Simulation summary

formula  symmetry  functional  result
manganese ditelluride  #64  rev-vdW-DF2  unit-cell volume (Z = 4) 307.5 Å³
Ga3B2As5  #160  r2SCAN+rVV10  unit-cell volume (hexagonal axes, 30 atoms) 566.0 Å³
cubic PbTiO3  Pm-3m  LDA  unit-cell volume 58.56 Å³; number of atoms in the cell 5
InLiO  P4/mmm  PBE  unit-cell volume (Z = 1) 42.26 Å³
SiCO4  #3  CHGNet 0.3.0 (machine-learned potential)  unit-cell volume 179.9 Å³; number of formula units Z 3
Pb3Bi(PO4)3  #9  PBE  unit-cell volume (Z = 4) 1184 Å³; volume per atom 15.58 Å³
Zr4IrN2  Cmcm  r²SCAN  unit-cell volume 437.4 Å³; number of formula units Z 4; volume per atom 15.62 Å³
orthorhombic CaTiO3  Pnma  PBEsol  unit-cell volume 220.2 Å³; number of atoms in the cell 20; volume per atom 11.01 Å³